Computed values

formula  space group  case  functional  E_form (5 nm NP, MLFF-only slab relaxation) [eV/atom]
trigonal LiIrS2  P-3m1, #164  face: (0 0 1)  r2SCAN+rVV10, with faces that PET-OMat relaxed and DFT didn't  -0.793